First-principles data

crystal, space group, case, method, remark, result
PtOF2, "Pca2_1, #29", "Cl-for-F substitution, 4a position, fractional coordinates 0.16, 0.73, 0.17, equilibrated with the crystal's decomposition phases", r2SCAN+rVV10 with HSE06 band edges, -, charge-state 0 formation energy (EF at the VB maximum) 0.91 eV
2H delafossite copper aluminum dioxide, -, "Si-for-Al substitution, Δμ at the growth limit of lowest defect ΔHf", r2SCAN with HSE06 band edges, -, charge-state +1 formation energy (EF at the VB maximum) 0.28 eV; charge-state 0 formation energy (EF at the VB maximum) 3.66 eV; charge-state -1 formation energy (EF at the VB maximum) 7.42 eV
Mg3HgO4, "Cmmm, #65", "H interstitial defect, μi fixed by the host's decomposition phases", r2SCAN with HSE06 band edges, further charges may be stable, charge-state +1 formation energy (EF at the VB maximum) 0.36 eV
hexagonal dilithium peroxide, "P6_3/mmc, #194", "H interstitial defect, μi fixed by the host's decomposition phases", r2SCAN with HSE06 band edges, -, charge-state +1 formation energy (EF at the VB maximum) 1.23 eV; charge-state 0 formation energy (EF at the VB maximum) 1.55 eV; charge-state -1 formation energy (EF at the VB maximum) 2.79 eV